First-principles data

We ran r2SCAN+U on CsWCl$_{4}$ (space group Cmcm) and found that its total magnetic moment is 0.00 μB per formula unit.

When Sc$_{3}$ReO (space group C2/m) is calculated with r2SCAN meta-GGA, the net moment per formula unit is 0.00 μB.

We ran r2SCANh on Ba$_{4}$Cu$_{3}$ScO$_{8}$ (space group I4/mmm) and found that its total spin moment is 0.00 μB per formula unit.

We ran DFT (PBEsol) on CePd2Al2In6 (space group C2/m) (remark: another spin order may be lower) and found that its magnetic moment per formula unit is 0.98 μB.

We ran r2SCAN+rVV10 on GaTaW$_{8}$Se$_{3}$S$_{15}$ (space group P$\bar{3}$m1) and found that its net moment is 0.00 μB/formula unit.

When NaBaScP$_{2}$ (space group I$\bar{4}$m2) is calculated with HSEsol, the magnetic moment is 0.00 μB/formula unit.

We ran r2SCAN meta-GGA on KNa2LuF6 (space group P21) and found that its magnetic moment is 0.00 μB/formula unit.

When Sr$_{2}$VO(AsO$_{4}$)$_{2}$ (space group Cc) is calculated with HSE06 hybrid DFT (remark: the magnetic order is undecided), the total magnetic moment per formula unit is 1.00 μB.

When PuMgSb$_{2}$ (space group P4/nmm) is calculated with r2SCAN meta-GGA, the total magnetic moment is 5.66 μB per formula unit.

When Lu2Sc2Si2C (space group I4/mmm) is calculated with r2SCAN meta-GGA, the magnetic moment is 0.00 μB/formula unit.

We ran r2SCAN meta-GGA on Rh$_{3}$NiGa$_{2}$ (space group Cmmm) (remark: another spin order may be lower) and found that its net magnetic moment per formula unit is 1.83 μB.

We ran WC on CoPd (space group R$\bar{3}$m) and found that its total magnetic moment is 2.15 μB per formula unit.

When NdRe2Ge2 (space group C2/m) is calculated with r2SCAN meta-GGA (remark: 4f moments left out), the net moment is 0.00 μB per formula unit.

We ran BEEF-vdW on 2H-VSe$_{2}$ (remark: other calculations of this phase find no net moment) and found that its magnetic moment is 1.00 μB/formula unit.

When InGaSeS2 (space group R-3m) is calculated with HSE06+D3, the total spin moment per formula unit is 0.00 μB.

We ran r2SCAN+rVV10 on In$_{5}$N$_{4}$ (space group R$\bar{3}$m) (remark: the magnetic order is undecided) and found that its total magnetic moment is 0.24 μB/formula unit.